Calculated properties

Compound & Space group & System & Method & Remark & Result \\
\hline
Hf2ZrNi2AuZn3 & Amm2, orthorhombic & - & r2SCAN meta-GGA & - & 400–700 nm absorption cross section per volume of a sphere in water in the small-particle limit 13 μm²/μm³; 700–1350 nm absorption cross section per volume of a sphere in water in the small-particle limit 5.5 μm²/μm³ \\
intermetallic La2MgZn4Ga3 & P-4m2, tetragonal & - & r2SCAN meta-GGA & - & avg. Bader charge (La) 1.45 e; avg. Bader charge (Mg) 1.43 e; avg. Bader charge (Zn) -0.61 e; avg. Bader charge (Ga) -0.63 e \\
GaP3O9 & P21/c & (100) surface, ending in 2 O over Ga & r2SCAN meta-GGA & - & occupied surface-state energy relative to the VBM 1.00 eV; offset of the empty surface band minimum below the bulk CBM 1.53 eV; direction-averaged surface stress (tensile positive) 1.5 N/m \\
intermetallic Zr2Ni9Sn & P4/mmm, tetragonal & - & r2SCAN meta-GGA & - & atomic volume 13 Å³ per atom \\
magnesium silver antimonide Mg2AgSb & Fm-3m, cubic & - & DFT-LDA & - & K_0 63 GPa \\
intermetallic Y3Ni6Ga2 & Im-3m, cubic & - & r2SCAN meta-GGA & - & bare plasma frequency ω_pl 2.15 eV; root mean square (RMS) electron velocity on the Fermi surface 2.08 ×10⁵ m/s; ρλ 25.7 ×10⁻¹⁶ Ω m² \\
BaAsN & C2/m & - & r2SCAN+rVV10 & - & principal EFG component V_zz at the Ba site 9.70 ×10²¹ V/m²; EFG asymmetry (Ba) 0.74; size of the Ba NMR quadrupolar coupling C_Q 55.3 MHz; highest-frequency Ba NQR line 30.1 MHz; principal EFG component V_zz at the As site 28.1 ×10²¹ V/m²; EFG asymmetry (As) 0.53 \\
LaCoRuO6 & P312 & - & r2SCAN meta-GGA & - & T_C 138 K; magnetic transition temperature (MFA) 211 K; Curie–Weiss temperature 38 K; magnon band width 293 meV \\
intermetallic Mn4Ni15Ga & P4/mmm, tetragonal & - & r2SCAN meta-GGA & - & heat of formation -0.2 eV/atom \\
ruthenium aluminum boride Ru4Al3B2 & P4/mmm, tetragonal & (2 1 0) facet, outermost layer a half-occupied layer of Ru2Al, subsurface B & r2SCAN meta-GGA & - & direction-averaged surface stress (tensile positive) 0.9 N/m \\
intermetallic MgSc2Ni(1 1 0) surface & P4/mmm, tetragonal & 6.8 Å film & HSE12s & - & electronic density of states near the Fermi level (within about 0.2 eV) 0.760 states/eV per atom \\
Ge3TaC & Pm-3m, cubic & - & OFR2 & - & calculated band-gap energy 0.0 eV \\
CoZr0.767Al0.233 & Pm-3m, cubic & disordered solid solution & r2SCAN meta-GGA & - & atomic volume 15 Å³ per atom \\
niobium vanadium oxide NbVO5 & P4/nmm, tetragonal & (1 0 1) facet, outermost layer O, subsurface O and O, from the bulk band edges & r2SCAN meta-GGA & - & E_vac − E_VBM 8.8 eV \\
intermetallic HfMoGa6 & P4/mmm, tetragonal & - & r2SCAN meta-GGA & - & electron occupation of the 4p subshell per gallium atom 2.0; centroid of the occupied Ga 4p PDOS (E_F = 0) -4.51 eV \\
non-crystalline Zr0.52Y0.48Ox & - & - & r2SCAN+rVV10 & a learned potential made the glass; this method failed its lab check; its conductivities tend to be low & thermal conductivity (Allen-Feldman, 600 K) 1.11 W/(m K) \\